- Na$_4$TeO$_5$ (P-1, triclinic), mobile electrons: HSE06 with spin–orbit coupling absolute Seebeck coefficient S(T = 300 K) at doping level N = 1e+18 cm⁻³ -391 uV/K, absolute Seebeck coefficient S(T = 300 K) at doping level N = 1e+19 cm⁻³ -201 uV/K, absolute Seebeck coefficient S(T = 300 K) at doping level N = 1e+20 cm⁻³ -63 uV/K
- TlAlGeS3 (P21/m), F on S's site, site 2e at 0.59 0.25 0.91, in the growth that favours it most: r²SCAN with HSE06 band edges defect formation energy of the +1 charge state for E$_F$ at the valence band edge 0.86 eV, defect formation energy of the 0 charge state for E$_F$ at the valence band edge 1.84 eV
- Sr$_2$SnSe$_3$ (Immm, orthorhombic): r²SCAN+rVV10 shifted to the HSE06 gap theoretical excess of the optical onset over the energy gap 0.11 eV, absorption threshold for vertical transitions at α = 10 μm⁻¹ 1.96 eV, photovoltaic efficiency limit of a 0.5 μm film from direct optical transitions 22.5 %
- PdHgIn$_4$ (Fd-3m, cubic): r²SCAN density 8.724 g cm⁻³, mean NN distance 2.797 Å, lattice constant a 13.26 Å
- KPdCr$_2$O$_8$ (P-3, trigonal): r²SCAN in-plane (ab) electron effective mass 3.7 m_0
- Ti4VS8 (C2/m): r²SCAN mean Bader charge on titanium atoms 1.77 e, mean Bader charge on vanadium atoms 1.41 e, mean Bader charge on sulfur atoms -1.06 e
- RuIrO$_4$ (Cmmm, orthorhombic): GGA-PBEsol lowest ω$_{opt}$(Γ) (< 0 if imaginary) 189.4 cm^-1, total EPC strength λ 0.194, mean free path l$_e$ of conduction electrons at 300 K 12.74 nm
- Y$_2$RhPt$_5$ (Pbam, orthorhombic): r²SCAN reflectance at 450 nm 64 %, reflectance at 550 nm 54 %, reflectance at 633 nm 44 %, reflectance at 650 nm 44 %
- HPC-Bi$_2$O$_3$: r²SCAN mean Bader charge on bismuth atoms 1.88 e, mean Bader charge on oxygen atoms -1.25 e
- CaBe$_2$Te$_3$ (Cc, monoclinic): HSE theoretical E$_{gap}$ 2.59 eV
- Cs$_2$Cu$_3$FeF$_{12}$ (P1, triclinic): r²SCAN+U maximum sphere-projected spin moment 4.04 Bohr magnetons
- TlUWO$_6$ (Imma, orthorhombic): r²SCAN+U Tl 6s PDOS per atom integrated over occupied states 1.9, VBM-referenced center of mass of the occupied Tl 6s partial DOS -4.23 eV, Tl 6p PDOS per atom integrated over occupied states 0.3, VBM-referenced center of mass of the occupied Tl 6p partial DOS -3.36 eV, U 6d PDOS per atom integrated over occupied states 1.6, VBM-referenced center of mass of the occupied U 6d partial DOS -4.06 eV